DFT results

Within r²SCAN+rVV10, Pr7SiBr12 (space group R-3) is found to have a states at the Fermi level per eV per atom of its element (Pr 5d) of 1.00, a states at the Fermi level per eV per atom of its element (Si 3p) of 0.024 and a states at the Fermi level per eV per atom of its element (Br 4p) of 0.050.
C6H4KNO3 (space group P2_1/c) was studied in r²SCAN+rVV10, where its energy above hull equals 417 meV/atom, its cohesive energy equals 5.01 eV/atom and its density equals 1.84 g/cm³.
A H interstitial (H_i) in zinc selenite (ZnSeO3) (space group Pnma) was studied in HSE06 (remark: further charges may be stable), where its transition level above valence band (+1/-1) equals 3.17 eV and its transition level below conduction band (+1/-1) equals 2.01 eV.
Within r2SCAN, SrAg2BS4 (space group I-42m) is found to have an electrons per atom (filled shells, Ag 4d) of 9.7, a band centre from the Fermi level (filled shells, Ag 4d) of -3.97 eV, an electrons per atom (filled shells, B 2p) of 2.3, an electrons per atom (filled shells, S 3p) of 4.7 and a band centre from the Fermi level (filled shells, S 3p) of -3.12 eV.
Within OFR2, Zr2Mn (space group I4/mmm) is found to have a volume of 18.0 Å³ per atom.
lanthanum oxyselenide (La2O2Se) (space group P6_3/mmc) was studied in r2SCAN, where its bulk modulus equals 98 GPa.
Within r2SCAN, ScZrNiCu (space group F-43m) is found to have a plasma frequency of 3.67 eV, a rms Fermi velocity of 3.50 ×10⁵ m/s and a resistivity times mean free path of 13.6 ×10⁻¹⁶ Ω m².
Within r²SCAN+rVV10, RbHoS2 (space group R-3m) is found to have a field gradient Vzz (Rb) of -7.23 ×10²¹ V/m², a field gradient's asymmetry (Rb) of 0.00, a quadrupole coupling size (Rb) of 23.3 MHz and a highest NQR line (Rb) of 11.7 MHz.
Within r2SCAN, InGeF7 (space group P21) (at 600 K) is found to have a lattice thermal conductivity within one 100 nm grain (a) of 1.3 W/(m K), a lattice thermal conductivity within one 100 nm grain (b) of 1.7 W/(m K) and a lattice thermal conductivity within one 100 nm grain (c) of 1.1 W/(m K).
Rb2TlCeCl6 (space group P21/c) was studied in r²SCAN+U, where its site moments (Ce) equals 0.99 μB.
Within PBEsol, In6NSbP2As2 (space group Cm) is found to have an energy of mixing from In6NP3As2 and In6NSb3As2 in the Cm structure of 15.12 meV/atom.
CoPt2Zn (space group P4/mmm) was studied in r2SCAN, where its magnetisation equals 0.53 T.